Simulation summary

Ba2NdBiO6 [C2/m], (001) surface, ending in half a plane of Bi over 2 O; r²SCAN; E_surf 1.10 J/m2
Ba3 N12 Zr8(0001) surface [P-3m1]; r²SCAN; E_surf 0.54 J/m2
C8 Ta7 Ti5(10-17) surface [R3m]; r²SCAN; E_surf 2.95 J/m2
Bi1 In2 Ni1 Pd1(11-20) surface [P3m1], film thickness 8.9 Å; r²SCAN; E_surf 0.69 J/m2
Cd8Te7S [F-43m], (331) surface; r²SCAN; E_surf 0.36 J/m2
Al1 Co3 O6(01-12) surface [R3], without spin polarization; r²SCAN; E_surf 1.87 J/m2
Hg4 O16 Pb1 Sn3 Zn4(101) surface [P2]; r²SCAN; E_surf 1.00 J/m2
Cu2 La2 P3(001) surface [C2/m], top layer La, then P; r²SCAN; E_surf 0.90 J/m2
ordered Zr0.5Ti0.5Si0.5Ge0.5(010) surface [Pm], film thickness 16.6 Å; GGA-PBEsol; E_surf 1.86 J/m2
brownmillerite Sr2In2O5(211) surface; r²SCAN; E_surf 1.21 J/m2
Ce1 Pd2 Sn3(100) surface [Pbcm]; r²SCAN; E_surf 0.86 J/m2
Ca2Ru2O7 [Ima2], (010) surface, ending in half a plane of O over half a plane of Ca2Ru2, half a plane of O and O; r²SCAN; E_surf 1.29 J/m2
ordered Cs2.5Rb0.5InBiAs(111) surface [C2/m]; r2SCAN+rVV10 (remark: perhaps lowered by a distortion); E_surf 0.27 J/m2
SrMg2Rh [R3m], (11-20) surface, 11.5 Å film; GGA-PBEsol; E_surf 0.81 J/m2
Tl2PbGeS4 [P21/c], (30-2) surface, ending in S (out of TlPbGeS3) over half a plane of TlS, Tl0.5Pb0.5Ge0.5S0.5 (out of TlPbGeS3), Tl0.5Pb0.5Ge0.5S2.5 (out of TlPbGeS3), half a plane of TlS, TlS, TlPbGeS2 (out of TlPbGeS3) and TlPbGeS3; r2SCAN+rVV10; E_surf 0.37 J/m2
ordered Mg0.2Hg0.8S(100) surface [I-4m2], top layer MgHg4S5, then MgHg4S5; r2SCAN+rVV10; E_surf 0.44 J/m2